DFT results

Compound; Space group; Functional; Result
BaGa2Bi2; I4/mmm; r²SCAN+rVV10; product of resistivity and electron mean free path along the least favourable axis 355 ×10⁻¹⁶ Ω m²
LaNb2Fe9; R-3m; DFT-r2SCAN; "product of resistivity and electron mean free path along the least favourable axis 19.6 ×10⁻¹⁶ Ω m²; degree of spin polarization of the current 14 %"
NiAgSn6; R-3; DFT-r2SCAN; product of resistivity and electron mean free path along the least favourable axis 16.2 ×10⁻¹⁶ Ω m²
RuPd3As2; Ibam; DFT-r2SCAN; product of resistivity and electron mean free path along the least favourable axis 57.6 ×10⁻¹⁶ Ω m²
YGeSe; P4/nmm; DFT-r2SCAN; product of resistivity and electron mean free path along the least favourable axis 262 ×10⁻¹⁶ Ω m²
La6Co2Ge; Immm; DFT-r2SCAN; product of resistivity and electron mean free path along the least favourable axis 51.0 ×10⁻¹⁶ Ω m²
BaAg7Zn5; Imm2; DFT-r2SCAN; product of resistivity and electron mean free path along the least favourable axis 15.5 ×10⁻¹⁶ Ω m²
ScCoP; P21/m; DFT-r2SCAN; "product of resistivity and electron mean free path along the least favourable axis 68.8 ×10⁻¹⁶ Ω m²; degree of spin polarization of the current 16 %"
YPd2Sn4; Pnma; DFT-r2SCAN; product of resistivity and electron mean free path along the least favourable axis 39.9 ×10⁻¹⁶ Ω m²
Ba3Zn; Pnma; DFT-r2SCAN; "product of resistivity and electron mean free path along the least favourable axis 64.6 ×10⁻¹⁶ Ω m²; degree of spin polarization of the current 20 %"
Cs2Ag2VTe4; C222; r²SCAN+rVV10; "product of resistivity and electron mean free path along the least favourable axis 563 ×10⁻¹⁶ Ω m²; degree of spin polarization of the current 100 %"
YScHf; Cmcm; DFT-r2SCAN; product of resistivity and electron mean free path along the least favourable axis 31.6 ×10⁻¹⁶ Ω m²
Sc4MgSnC2; P-6m2; DFT-r2SCAN; product of resistivity and electron mean free path along the least favourable axis 779 ×10⁻¹⁶ Ω m²
Ti3Cr2Ge3; P63/mcm; DFT-r2SCAN; product of resistivity and electron mean free path along the least favourable axis 35.8 ×10⁻¹⁶ Ω m²
Mg2Rh3Ge2; R3m; DFT-r2SCAN; product of resistivity and electron mean free path along the least favourable axis 21.2 ×10⁻¹⁶ Ω m²
Mg12Ga6Sn; R-3; DFT-r2SCAN; product of resistivity and electron mean free path along the least favourable axis 15.6 ×10⁻¹⁶ Ω m²
La3Y4In4; Immm; DFT-r2SCAN; "product of resistivity and electron mean free path along the least favourable axis 72.2 ×10⁻¹⁶ Ω m²; degree of spin polarization of the current 39 %"
CaPd5Bi2; Immm; DFT-r2SCAN; product of resistivity and electron mean free path along the least favourable axis 23.2 ×10⁻¹⁶ Ω m²
Y2Mg3Cu2; C2/m; DFT-r2SCAN; product of resistivity and electron mean free path along the least favourable axis 17.5 ×10⁻¹⁶ Ω m²
BaLaPt2Zn2; P-3m1; DFT-r2SCAN; product of resistivity and electron mean free path along the least favourable axis 23.6 ×10⁻¹⁶ Ω m²
SrMgAu2Ge; Imm2; DFT-r2SCAN; product of resistivity and electron mean free path along the least favourable axis 23.5 ×10⁻¹⁶ Ω m²
Mg3CuAl3Si2; P-62m; DFT-r2SCAN; product of resistivity and electron mean free path along the least favourable axis 18.4 ×10⁻¹⁶ Ω m²
Ca3Au4Al7; C2/m; DFT-r2SCAN; product of resistivity and electron mean free path along the least favourable axis 32.6 ×10⁻¹⁶ Ω m²
Ti3TcZn2; P4/mmm; DFT-r2SCAN; product of resistivity and electron mean free path along the least favourable axis 33.4 ×10⁻¹⁶ Ω m²